{"formula": "Ti5Sn2S12", "sg": "C2/m", "xc": "r2SCAN+rVV10", "magnetic moment [μB/formula unit]": 0.00}
{"formula": "BaAu2F8", "sg": "I-4", "xc": "r2SCAN", "magnetic moment [μB/formula unit]": 0.00}
{"formula": "HgHfSe2", "sg": "No. 164", "xc": "r2SCAN+rVV10", "magnetic moment [μB/formula unit]": 0.00}
{"formula": "Pd8NiPt", "sg": "No. 65", "xc": "AM05", "remark": "doubtful; another spin order may be lower", "magnetic moment [μB/formula unit]": 2.68}
{"formula": "spinel CuIn5S8", "xc": "r2SCAN+rVV10", "magnetic moment [μB/formula unit]": 0.00}
{"formula": "Y4Co4Al", "sg": "No. 12", "xc": "r2SCAN", "magnetic moment [μB/formula unit]": 0.00}
{"formula": "Gd2O2(CO3)", "sg": "Ama2", "xc": "r2SCAN", "magnetic moment [μB/formula unit]": 0.00}
{"formula": "CoAgIr", "sg": "No. 44", "xc": "PBE", "remark": "another spin order may be lower", "magnetic moment [μB/formula unit]": 2.12}